First-principles data

Compound, Space group, Case, Theory, Remark, Result
NaK2RbI4, No. 10, -, HSE, -, calculated bandgap energy 4.76 eV
NiO2F, No. 20, -, r²SCAN+U, -, total magnetic moment per atom 0.25 μB/atom
ErH3, P-3c1, -, r²SCAN, -, interband ε_2 at 3 eV 7.6; interband ε_2 at 5 eV 6.5
Ti5NaSe8, No. 12, -, r²SCAN, -, Weiss constant θ 395 K
In2CaSr2As4, No. 12, -, PET-OMat-S (machine-learned potential), -, "max. Γ phonon freq. (computed cell) 213.2 cm-1; E_mix (ref. Sr3In2As4 and Ca3In2As4, both C2/m) -4.629 meV atom⁻¹"
half-Heusler RuZrSb, -, -, r²SCAN, -, unscreened Drude plasma frequency ħω_p 4.06 eV; lowest plasmon excitation energy 1.03 eV; width of the transparency window above the plasmon 0.00 eV; solar energy absorption of an opaque layer 58 %; visible light transmittance of a 10 nm film 51 %; average interband dielectric loss factor ε″ over the 800–2500 nm band 2.9
NbCrBa2O6, No. 194, -, r²SCAN+U and PBEsol+U, -, highest infrared-active longitudinal optical mode frequency 804 cm-1
CaSr2Te3, No. 71, -, r²SCAN+rVV10, -, zz component of the Sr electric-field-gradient tensor in its principal axis system -0.44 ×10²¹ V/m²; Sr quadrupolar asymmetry parameter η_Q 0.67; magnitude of e²qQ/h at the Sr site 3.26 MHz; highest ν_NQR(Sr) 0.524 MHz; zz component of the Ca electric-field-gradient tensor in its principal axis system 0.62 ×10²¹ V/m²; Ca quadrupolar asymmetry parameter η_Q 0.38
rhombohedral YOF(0001)/ML MoS2 interface, -, -, r²SCAN+rVV10, an idealized interface; this method failed its lab check, inverse interface capacitance 1/C_i (ions relaxed) 10.6 m²/F; relaxed-ion EOT penalty 3.7 Å
Na2CsCl3, No. 71, -, r²SCAN+rVV10, -, mean Cs Bader volume 38.1 Å^3; mean Na Bader volume 9.6 Å^3; mean Cl Bader volume 37.6 Å^3
In2BaTe4, No. 66, temperature: 300, Boltzmann equation in r²SCAN+rVV10, -, average lattice thermal conductivity at 300 K (r2SCAN+rVV10) 1.46 W/(m K); minimum principal component of κ_ph(300 K) from the BTE at the r²SCAN level 1.15 W/(m K); ratio of maximum to minimum directional lattice thermal conductivity at 300 K from the Boltzmann transport equation with the r2SCAN functional 1.73; r2SCAN BTE mode-averaged phonon linewidth normalized by frequency at 300 K 1.70 %; fractional contribution of intermode tunnelling to κ_ph at T = 300 K from the phonon Boltzmann equation in r2SCAN 5.00 %
"interface of HgMgS (18.75% Hg) with ZnSSe (87.5% Se), coherently strained to (001)-oriented GaAs", -, -, HSE06+SOC, -, CBO (ZnS0.125Se0.875 − Hg0.1875Mg0.8125S) 0.228 eV; VBO (Hg0.1875Mg0.8125S − ZnS0.125Se0.875) -1.061 eV; calculated bandgap of Hg0.1875Mg0.8125S 3.195 eV; calculated bandgap of ZnS0.125Se0.875 2.362 eV
Cd2CeI8, No. 12, -, r²SCAN+rVV10, -, nearest-neighbour Cd–I distance 2.68 Å; nearest-neighbour Ce–I distance 3.04 Å
RhTa2Si2, No. 127, -, HISS, -, calculated bandgap energy 0.00 eV
GaLaSr2O, No. 123, -, r²SCAN+rVV10, -, intensity reflection coefficient at 450 nm 45 %; intensity reflection coefficient at 550 nm 46 %; intensity reflection coefficient at 633 nm 50 %; intensity reflection coefficient at 650 nm 50 %
Ge0.875Zn0.125Se, No. 62, chemically disordered alloy, r²SCAN+rVV10, -, mean nearest-neighbour Ge–Se distance 2.56 Å; mean nearest-neighbour Zn–Se distance 2.38 Å
silver yttrium molybdate (YAgMo2O8), No. 12, -, r²SCAN, -, bulk modulus 109 GPa
Na2CaNb4O8, Cmce, -, HSE, -, formation energy -2.51 eV/atom
SrRb2GeBr6, No. 14, -, r²SCAN+rVV10, -, average Rb Bader charge 0.85 e; average Sr Bader charge 1.57 e; average Ge Bader charge 1.05 e; average Br Bader charge -0.72 e
C16H12Cl2HgN4O2, No. 2, -, HSE, -, calculated bandgap energy 2.85 eV
VInTe3, No. 11, -, r²SCAN+rVV10, -, largest spin magnetic moment in an atom-centered sphere 2.06 Bohr magnetons
InNi2CoC, No. 123, -, r²SCAN, -, product of resistivity and electron mean free path along the least favourable axis 15.7 ×10⁻¹⁶ Ω m²; current spin polarization 44 %
Ga7Pt4Sr3, No. 12, -, r²SCAN, -, mean Sr Bader volume 17.1 Å^3; mean Pt Bader volume 26.3 Å^3; mean Ga Bader volume 17.2 Å^3
amorphous 68.4ZrO2·31.6La2O3, -, -, r²SCAN, a learned potential made the glass, low-frequency dielectric constant 24.500